DFT results

Q: What does AMSET (on r2SCAN's bands) give for dilithium metasilicate in #36?
A: The hole mobility in the photodiode is 6.1 cm²/Vs.